{"formula": "CsMnCl3", "sg": "Pm-3m", "case": "neutral Cs vacancy, 40-atom cell", "xc": "DFT-r2SCAN", "remark": "doubtful", "net spin moment of the cell [μB]": 0.001, "largest spin moment on one atom [μB]": 4.383}
{"formula": "LaMnRuP2", "sg": "I-4m2", "xc": "DFT-r2SCAN", "elastic constant (C11) [GPa]": 218, "elastic constant (C12) [GPa]": 76.7, "elastic constant (C13) [GPa]": 85.7, "elastic constant (C33) [GPa]": 126, "elastic constant (C44) [GPa]": 49.7, "elastic constant (C66) [GPa]": 68.3}
{"formula": "cubic Al16Rh7Sc6", "sg": "Fm-3m", "xc": "DFT-r2SCAN", "rms displacement along one axis at 298 K (Sc) [Å]": 0.087, "rms displacement along one axis at 298 K (Rh) [Å]": 0.076, "rms displacement along one axis at 298 K (Al) [Å]": 0.076}
{"formula": "SrMgCu2Si2", "sg": "P-3m1", "xc": "DFT-r2SCAN", "states at the Fermi level [per eV per atom]": 0.39}
{"formula": "orthorhombic GeO8Ti3", "sg": "C222", "case": "Cl_O defect, site 8l at 0.25 0.46 0.75, in the growth that favours it most", "xc": "r2SCAN with HSE06 band edges", "remark": "further charges may be stable", "formation energy with Fermi level at valence band top (charge 0) [eV]": 2.83}
{"formula": "Ca5Zn2Al", "sg": "I4/mcm", "xc": "DFT-r2SCAN", "remark": "metallic, and in good metals electrons carry most of the heat", "bulk over shear modulus": 1.96, "longitudinal sound speed [km/s]": 4.58, "transverse sound speed [km/s]": 2.52, "mean sound speed [km/s]": 2.81, "Debye temperature [K]": 270, "minimum lattice thermal conductivity [W/(m K)]": 0.56}
{"formula": "triclinic CrFO4P", "sg": "P-1", "xc": "r2SCAN+U", "elastic constant (C11) [GPa]": 150, "elastic constant (C12) [GPa]": -2.1, "elastic constant (C13) [GPa]": 25.1, "elastic constant (C22) [GPa]": 174, "elastic constant (C23) [GPa]": 36.0, "elastic constant (C33) [GPa]": 162}
{"formula": "orthorhombic Ba3F9Fe", "sg": "Pnma", "xc": "r2SCAN+U", "other spins edge below the valence band top [eV]": 0.06, "other spins edge above the conduction band bottom [eV]": 3.39}